HTlV [P4/nmm]
functional: r²SCAN
volume of the unit cell (Z = 20): 922.2 Å³

B2GeNi5O10 [Pmc21]
functional: r2SCAN+U
cell volume V: 334.4 Å³
number of formula units Z: 2

Be4KLi2NaP4 [C2/m]
functional: GGA-PBEsol
cell volume V: 383.6 Å³
number of formula units Z: 2

F6TaTl [Fm-3m]
functional: SevenNet-l3i5 (machine-learned potential)
unit cell volume (32 atoms): 841.7 Å³
volume per atom: 26.30 Å³

Bi2YS4I [C2/m]
functional: r²SCAN
remark: doubtful: it relaxed to a cell whose proportions differ from the given one's by over 8%
cell volume V (Z = 2): 445.1 Å³

Ni4Pt3Rh2 [C2/m]
functional: r²SCAN
unit cell volume (Z = 2): 236.0 Å³

KGaGeS4 [I-4]
functional: PBEsol+D3(BJ)
unit cell volume: 337.9 Å³
number of formula units Z: 2
volume per atom: 24.14 Å³

HfO2 [P-3m1]
functional: SevenNet-l3i5+D3(BJ) (machine-learned potential)
volume of the conventional unit cell (3 atoms): 41.34 Å³

Cu2CdGeTe2S2 [C2]
functional: r²SCAN
unit-cell volume: 382.4 Å³
number of atoms in the cell: 16
volume per atom: 23.90 Å³

matlockite-type BiBrO
functional: PBE+D3(BJ)
unit cell volume (Z = 2): 125.7 Å³
volume per atom: 20.95 Å³

Al6AsN4P [Cm]
functional: MACE-MPA-0 (machine-learned potential)
unit-cell volume: 325.2 Å³
number of atoms in the cell: 24
volume per atom: 13.55 Å³

Ca2O4Ti [I4/mmm]
functional: r²SCAN
cell volume V (14 atoms): 174.3 Å³

YInH6 [R-3m]
functional: GAM
unit cell volume (hexagonal axes): 250.2 Å³
number of formula units Z: 3
volume per atom: 10.42 Å³

half-Heusler BiNiY
functional: BLYP
conventional cell volume (Z = 4): 283.6 Å³

CoNb6Rh [Pm-3]
functional: GGA-PBE
conventional cell volume (8 atoms): 134.5 Å³

Mo3O12W [P4]
functional: HSE
unit cell volume: 221.8 Å³
number of formula units Z: 1

As2Ca3La3PS3 [Cm]
functional: PET-MAD-S 1.6 (machine-learned potential)
volume of the conventional unit cell: 636.6 Å³
number of atoms in the cell: 24

inverse Heusler Fe2NiSi
functional: GGA-PBEsol
conventional cell volume: 172.3 Å³
number of formula units Z: 4

ordered Ga0.25Al0.75Te [P3m1]
functional: r2SCAN+rVV10
unit cell volume: 247.8 Å³
number of atoms in the cell: 8
volume per atom: 30.98 Å³

AlCu4Ta [F-43m]
functional: MS1
unit cell volume: 309.2 Å³
number of atoms in the cell: 24

Ag3S4TlZr [P-43m]
functional: GGA-PBEsol
volume of the conventional unit cell: 233.9 Å³
number of atoms in the cell: 9

HgMg2S6Zn3 [P3m1]
functional: r²SCAN
volume of the conventional unit cell (12 atoms): 259.1 Å³

Co4SiTh [P-6m2]
functional: r²SCAN
cell volume V (Z = 1): 85.56 Å³

GaIr2V [I4/mmm]
functional: r²SCAN
cell volume (Z = 2): 110.6 Å³